At the r2SCAN+rVV10 level, R$\bar{3}$ CaSnF$_{6}$ (01$\bar{1}$2) deposited on C2/m manganese phosphorus trisulfide (001) shows a separation work of 0.189 J/m^2, a minimum distance across the interface d$_{min}$ of 2.87 Å and an interface dipole potential step ΔV of 0.371 eV.
According to r2SCAN+SOC, K$_{2}$U$_{3}$Te$_{4}$O$_{18}$ (space group P$\bar{1}$, no. 2) has a valence-band spin splitting Δ$_{v}$ of 0.00 meV, a valence-band linear Rashba/Dresselhaus spin-splitting coefficient of 0.00 eV Å, a SOC-induced conduction-band spin splitting of 0.00 meV and a conduction-band spin-splitting coefficient α of 0.00 eV Å.
According to HSE06, Ga3P2As (space group C222) has a volume per atom of 21 Å3/atom.
At the r²SCAN level, the manganese boride MnB$_{4}$ (space group Pnnm, no. 58) (temperature: 600 K) shows a phonon frequency below which 50% of the heat is carried of 176 cm-1 and a phonon frequency below which 90% of the heat is carried of 407 cm-1.
According to TM, Heusler TiCu$_{2}$Al ((111) in-plane biaxial strain of +1.2%) has an average DOS within approximately ±0.2 eV of the Fermi level of 0.428 states/eV per atom and a Fermi velocity averaged over the Fermi surface of 4.951 10⁵ m/s.
At the r2SCAN+rVV10 level, the titanium nickel antimonide TiNiSb (space group F$\bar{4}$3m, no. 216) shows a calculated energy band gap of 0.0 eV.
According to r²SCAN, Mn6AlGe (space group P4/mmm) has a plasma frequency of 2.77 eV, a root-mean-square Fermi velocity of 3.02 ×10⁵ m/s, a minimum plasma energy ħω_p of 2.77 eV and a largest intraband plasma frequency of 2.78 eV.
According to r2SCAN+SOC, p-type carriers in wakefieldite (YVO$_{4}$) has a peak relaxation-time-normalized power factor at 300 K of 14 ×10¹⁰ W/(m K² s), a peak relaxation-time-normalized power factor at 600 K of 37 ×10¹⁰ W/(m K² s) and a peak relaxation-time-normalized power factor at 900 K of 51 ×10¹⁰ W/(m K² s).